First-principles data

formula, symmetry, case, theory, result
NiPd6Cu5, "Cmmm, #65", -, DFT (r2SCAN), density of electronic states at ε_F 0.33 per eV per atom
NbSeTe, -, free-standing 2D crystal, rev-vdW-DF2, mean density of states in a window of roughly ±0.2 eV centred on E_F 1.055 states/eV per atom